First-principles data

r²SCAN predicts that Zn$_{3}$SiAs$_{2}$Se$_{2}$ [P$\bar{4}$m2, no. 115] has an electron band mass of 0.15 m_e. PBEsol predicts that Cd$_{2}$MgS$_{3}$ [I$\bar{4}$m2, no. 119] has an electron band mass of 0.17 m_e. PBE+D3 gives Al$_{2}$PSb [P$\bar{4}$m2, no. 115] (remark: doubtful) an electron band mass of 0.21 m_e. PBEsol gives Ga$_{3}$Sr$_{3}$Si$_{2}$GeH$_{3}$ [R3, no. 146] an electron band mass of 0.28 m_e.